Simulation summary

Within r²SCAN+rVV10, Cs6BiH2I (Imm2, orthorhombic) is found to have a unit cell volume of 834.8 Å³, a number of atoms in the cell of 20 and a volume per atom of 41.74 Å³. ScBi3Sb2Te9 (P3m1, trigonal) was studied in rev-vdW-DF2, where its volume of the unit cell equals 499.2 Å³ and its number of formula units Z equals 1.